Compound & Symmetry & Case & Functional & Result \\
\hline
tetragonal MgCd$_{4}$Te$_{5}$ & I-4m2, tetragonal & negative charge carriers (e⁻) & HSE06 + spin-orbit coupling & thermopower at 300 K for a doping level of 1e+18 cm⁻³ -226 μV/K; thermopower at 300 K for a doping level of 1e+19 cm⁻³ -78 μV/K; thermopower at 300 K for a doping level of 1e+20 cm⁻³ -21 μV/K \\
B1 KH & - & negative charge carriers (e⁻) & HSE06 + spin-orbit coupling & thermopower at 300 K for a doping level of 1e+18 cm⁻³ -536 μV/K; thermopower at 300 K for a doping level of 1e+19 cm⁻³ -339 μV/K; thermopower at 300 K for a doping level of 1e+20 cm⁻³ -156 μV/K; thermopower at 300 K for a doping level of 1e+21 cm⁻³ -42 μV/K \\